Calculated properties

Task: estimate the r²SCAN result for SrGa<sub>2</sub>As<sub>2</sub>O<sub>7</sub> (#155).
Answer: energy above hull 10 meV/atom, cohesive energy 4.77 eV/atom and density 4.18 g/cm³